Task: estimate the r2SCAN meta-GGA result for hexagonal Ca3SbBO3 (P6_3/mmc).
Answer: average Ca vibrational frequency ω_av 191 cm^-1, average Sb vibrational frequency ω_av 102 cm^-1, average B vibrational frequency ω_av 902 cm^-1 and average O vibrational frequency ω_av 459 cm^-1